Computed values

Compound  Symmetry  System  Method  Remark  Result
ScCoSn3  Cmmm, orthorhombic  -  r2SCAN  -  absorption of a small sphere in water (400 to 700 nm) 12 μm²/μm³; absorption of a small sphere in water (700 to 1350 nm) 4.1 μm²/μm³
AgPd(IO3)3  P-1, triclinic  -  PBE  it relaxed far from the starting structure  formation energy -0.26 eV/atom
Cr2NiRh6  Fmmm, orthorhombic  -  r2SCAN  -  nearest neighbours (Cr–Rh) 2.56 Å; nearest neighbours (Ni–Rh) 2.61 Å
Al2Se3  Cc, monoclinic  point defect Mn(Al), Wyckoff site 4a, x = 0.03, y = 0.25, z = 0.5  r2SCAN+rVV10 with HSE06 band edges  -  transition level below conduction band (0/-1) 2.13 eV
Ca2WTeO8  P2, monoclinic  -  r2SCAN  -  density 5.54 g/cm³; energy above competing phases 26 meV/atom; cohesive energy 5.49 eV/atom
LiAg3O2  Amm2, orthorhombic  -  r2SCAN+D3(BJ)-ATM  doubtful: the cell and its end members may not have kept one structure  energy of mixing from Li2O and Ag2O in the P42/mnm structure -30.72 meV/atom
RbTl3U2Se6  C2/m, monoclinic  -  r2SCAN+rVV10  -  field gradient Vzz (Rb) 5.68 ×10²¹ V/m²; field gradient's asymmetry (Rb) 0.87; quadrupole coupling size (Rb) 18.3 MHz; highest NQR line (Rb) 10.3 MHz
Sr3ScRhO6  R-3c, rhombohedral  at T = 300 K  r2SCAN  -  lattice thermal conductivity (a) 5.3 W/(m K); lattice thermal conductivity (b) 5.3 W/(m K); lattice thermal conductivity (c) 10 W/(m K)
film of NiB(110) [Cmcm] on KHoS2(10-14) [R-3m]  -  -  r2SCAN+rVV10  -  shortest distance across 2.26 Å; interface dipole 1.32 eV
Tl2BiF5  Immm, orthorhombic  -  r2SCAN shifted to the HSE06 gap + SOC  -  refractive index at 589 nm (along a) 1.89; refractive index at 589 nm (along b) 1.85; refractive index at 589 nm (along c) 1.93
Ba3La4O9  R32, rhombohedral  -  r2SCAN+D4  -  computed band gap 3.35 eV
Rb3TlPu2O9  P-3m1, trigonal  -  r2SCAN  -  nearest neighbours (Pu–O) 1.92 Å; nearest neighbours (Tl–O) 2.58 Å; nearest neighbours (Rb–O) 3.04 Å
HfTiN2  P4/mmm, tetragonal  -  r2SCAN  -  wavelength (dip in reflectance) 400 nm; reflectance (dip in reflectance) 9 %
Ni9AuSn2  P4/mmm, tetragonal  -  PET-OMat-S (machine-learned potential)  -  formation energy -0.08 eV/atom
Li2MgSnCl6  R3, rhombohedral  -  r2SCAN  -  energy above hull 45 meV/atom; cohesive energy 3.37 eV/atom; density 2.74 g/cm³; formation energy with spin-orbit coupling -1.775 eV/atom
HfWGa  Imma, orthorhombic  -  PET-MAD-S 1.6 (machine-learned potential)  -  formation energy -0.24 eV/atom